First-principles data

## wurtzite GaN
PBEsol results
cell volume V: 45.44 Å³
number of atoms in the cell: 4

## TlAg4Mg8Ga3Se16 [P-4m2]
HSEsol results
cell volume V (Z = 1): 815.4 Å³

## Ag3WO3F3 [#146]
PBEsol results
cell volume V (hexagonal axes): 423.5 Å³
number of atoms in the cell: 30

## La2AlZn [#65]
r2SCAN+D4+SOC results
cell volume V (Z = 2): 214.3 Å³

## ZnCAs2 [#166]
r2SCAN results
cell volume V (hexagonal axes, 12 atoms): 253.5 Å³

## Li3Tc2O8F [Pnma]
r2SCAN+rVV10 results
cell volume V (Z = 4): 729.1 Å³
volume per atom: 13.02 Å³

## RbIBr2 [P63/mmc]
SevenNet-l3i5 (machine-learned potential) results
cell volume V: 444.3 Å³
number of formula units Z: 2
volume per atom: 55.53 Å³

## ZnAl4ON4 [R3m]
r2SCAN results
cell volume V (hexagonal axes, Z = 6): 639.6 Å³
volume per atom: 10.66 Å³

## ordered Zn3P1.5As0.5 [#166]
PBEsol results
cell volume V (hexagonal axes, 30 atoms): 547.6 Å³

## Ga4Si2As2TeSe3 [#156]
optB88-vdW results
cell volume V: 307.2 Å³
number of formula units Z: 1

## Mn2RuAl2 [I4/mmm]
r2SCAN results
cell volume V: 140.2 Å³
number of formula units Z: 2

## BaMnSO [P21/m]
CHGNet 0.3.0 (machine-learned potential) results
cell volume V: 171.7 Å³
number of atoms in the cell: 8

## Pr3ErO6 [#206]
r2SCAN results
cell volume V (Z = 8): 1350 Å³

## Cs2NbCl4F2 [#12]
r2SCAN+rVV10 results
cell volume V (18 atoms): 511.2 Å³

## CdMn3S4 [P-43m]
r2SCAN results
cell volume V: 178.9 Å³
number of atoms in the cell: 8

## Na7Be8MnSiO4(AsO4)7 [#82]
r2SCAN results
cell volume V: 1325 Å³
number of atoms in the cell: 112
volume per atom: 11.83 Å³

## TaNbCr4 [F-43m]
PBEsol results
cell volume V: 322.7 Å³
number of formula units Z: 4

## Ti3RuO8 [#8]
r2SCAN+U results
cell volume V (Z = 6): 756.7 Å³
volume per atom: 10.51 Å³

## TaHfC2 [#12]
PBEsol results
cell volume V: 276.7 Å³
number of atoms in the cell: 24

## CsH2AsO4 [P21]
MACE-MPA-0 (machine-learned potential) results
cell volume V: 272.8 Å³
number of atoms in the cell: 16
volume per atom: 17.05 Å³

## Sn4AsI3Br2 [#12]
r2SCAN results
cell volume V (Z = 2): 732.6 Å³
volume per atom: 36.63 Å³

## Eu2CrO4 [#139]
r2SCAN results
cell volume V (Z = 2): 177.1 Å³

## CrB-type ZrNi
r2SCAN results
cell volume V (8 atoms): 132.3 Å³

## TiAgZnAl [#216]
OFR2 results
cell volume V: 247.6 Å³
number of atoms in the cell: 16
volume per atom: 15.47 Å³

## HfZr3Si4 [#6]
PBEsol results
cell volume V: 137.2 Å³
number of formula units Z: 1
volume per atom: 17.15 Å³

## Ge3Si5C4 [#6]
r2SCAN results
cell volume V: 163.3 Å³
number of formula units Z: 1

## HoCu2Au4 [#139]
r2SCAN results
cell volume V: 243.9 Å³
number of atoms in the cell: 14

## Mg8Rh2Ir [#12]
r2SCAN results
cell volume V: 377.1 Å³
number of atoms in the cell: 22

## Ag4Zn3 [#139]
PET-MAD-S 1.6 (machine-learned potential) results
cell volume V: 222.4 Å³
number of formula units Z: 2
volume per atom: 15.88 Å³

## MgRhZnGa [#216]
LDA results
cell volume V: 225.2 Å³
number of formula units Z: 4

## CdVO3 [#2]
r2SCAN+D3(BJ) results
remark: doubtful
cell volume V (10 atoms): 135.3 Å³

## TiNbCu4 [#38]
PBEsol results
cell volume V (12 atoms): 158.9 Å³